Ru5AuGa6 [Immm]
functional: r2SCAN meta-GGA
mean Ru Bader volume: 16.4 Å3
mean Au Bader volume: 18.3 Å3
mean Ga Bader volume: 10.9 Å3